Calculated properties

Within CHGNet 0.3.0 (machine-learned potential), the Fe-Pt-Ni compound Fe2PtNi5 [Cmmm] ((001) plane strained biaxially by +1.5%, remaining dimensions unchanged) is found to have a strain energy per atom of 4.141 meV per atom and a direction-averaged in-plane stress σip (positive for tension) of 3.706 GPa.
Within HSE, the (01-11) surface plane of α-quartz germania (O-terminated, with GeO beneath, from the bulk band edges) is found to have a CBM depth below vacuum of 5.63 eV.
Within r²SCAN, Sc8C4O [R-3m] is found to have a cell volume per atom of 15.7 Å3/atom.
Within DFT-LDA, ZnV2Se4 [C2/m] (+1.5% biaxial strain in the (001) plane, other dimensions held) is found to have a DOS near EF (about ±0.2 eV) of 0.546 states/eV per atom.
Ir2Ce3B2N3 [I4/mmm] was studied in r²SCAN, where its unscreened Drude plasma energy equals 2.42 eV, its smallest principal value of unscreened ħω_p equals 1.67 eV, its lowest volume plasmon energy Ep equals 12.50 eV, its solar absorptivity of the opaque material equals 58 %, its visible transmittance T_vis at a film thickness of 10 nm equals 39 % and its width of the hyperbolic frequency range equals 0.00 eV.
the Zr-Nb-Ir compound Zr3Nb3Ir2 [Pmm2] was studied in GGA-PBEsol, where its E_form equals -0.43 eV per atom.
Within r²SCAN+rVV10, the Sc-Mg-Al compound ScMgAl2 [P4/mmm] is found to have a cell volume per atom of 18.5 Å3/atom.
Within r²SCAN + SOC, Sc2MnIr3Si4 (scandium manganese iridium silicide) [P-4m2] is found to have an orbital moment per Sc atom (M ∥ a) of 0.001 Bohr magnetons and an orbital moment per Mn atom (M ∥ a) of 0.054 Bohr magnetons.
Sc3CoSn3 [C2/m] was studied in r²SCAN, where its N(EF) equals 0.63 per eV per atom.
Within r²SCAN+rVV10 with HSE06 band edges, a cadmium antisite on the zinc site in ordered Cd0.5Zn0.5Se [Cm] (2a site at x = 0.75, y = 0, z = 0.24, growth conditions giving the lowest defect formation energy) is found to have a formation energy (charge 0, Fermi level at VBM) of 0.05 eV.
InBi on AlSb(001) was studied in r²SCAN, where its γ_int equals 0.30 J/m².
Within r²SCAN + SOC, Rb6MgS4 (rubidium magnesium sulfide) [P63mc] is found to have a valence-band spin splitting of 0.00 meV and a conduction-electron spin splitting of 0.00 meV.
Within r²SCAN, Ag2GeTeS2 [Cc] is found to have a ρ_calc of 5.31 g/cm3, a decomposition energy (negative if stable) of 50 meV per atom and a cohesive energy of 3.17 eV per atom.
Rb3Cu2FeCl9 (rubidium copper iron chloride) [P-3m1] was studied in r²SCAN+U, where its cell volume per atom equals 23.8 Å3/atom.
Sc5C3N [P63mc] was studied in BEEF-vdW (remark: doubtful: the gap is so narrow that the bands may be crossed or inverted), where its calculated direct gap Eg,dir equals 0.107 eV.
TlKTeSe4 [Cm] was studied in r²SCAN+rVV10, where its shortest Se–Se bond length equals 2.38 angstrom, its minimum tellurium–selenium bond distance d_min equals 2.82 angstrom, its minimum thallium–selenium bond distance d_min equals 3.28 angstrom and its minimum potassium–selenium bond distance d_min equals 3.37 angstrom.
Within r²SCAN, tin(II) chloride phosphate [Ama2] is found to have an avg. Bader charge (Sn) of 1.50 e, an avg. Bader charge (P) of 3.87 e, an avg. Bader charge (O) of -1.53 e and an avg. Bader charge (Cl) of -0.74 e.
Within r²SCAN+rVV10 with HSE06 band edges, Immm LiC(011) covered by P63/mmc PtSb(10-10) (remark: this method failed a lab check: a barrier's change between two metals on one substrate) is found to have an Ec − EF at the interface of 1.82 eV and an EF − Ev at the interface of 2.83 eV.
the Zn-Al compound Zn7Al2 [P-31m] was studied in r²SCAN, where its imaginary dielectric function ε2 (interband only) at 0.5 eV equals 204, its imaginary dielectric function ε2 (interband only) at 0.75 eV equals 112, its imaginary dielectric function ε2 (interband only) at 1 eV equals 48, its imaginary dielectric function ε2 (interband only) at 1.25 eV equals 24, its imaginary dielectric function ε2 (interband only) at 1.5 eV equals 13 and its imaginary dielectric function ε2 (interband only) at 2 eV equals 8.6.
Within HSE, BaIrRhO6 (barium iridium rhodium oxide) [P312] (uniaxially strained by -1% along [0001]) is found to have a frequency of the lowest Γ-point optical mode (negative values denote imaginary frequencies) of 83.41 cm^-1.
BaSr7Cu2Co6O24 [Amm2] was studied in r²SCAN+U, where its magnitude of the Cu quadrupole coupling constant equals 13.4 MHz and its highest Cu NQR frequency equals 6.71 MHz.
Si in place of Ga at the interface of InAs on GaSb(001) (1.33×10¹⁴ per cm²) was studied in r²SCAN, where its ΔE_seg (GaSb bulk → interface) equals -0.04 eV.
Hole transport in barium bromate [C2/c] was studied in HSE06 + SOC, where its thermoelectric power at 300 K and a carrier density of 1e+18 cm⁻³ equals 742 uV/K, its thermoelectric power at 300 K and a carrier density of 1e+19 cm⁻³ equals 543 uV/K, its thermoelectric power at 300 K and a carrier density of 1e+20 cm⁻³ equals 346 uV/K and its thermoelectric power at 300 K and a carrier density of 1e+21 cm⁻³ equals 159 uV/K.
CdMnS2 (cadmium manganese sulfide) [Cm] (under biaxial strain of +1% in the (100) plane) was studied in SCAN, where its average electron effective mass equals 0.25 m0.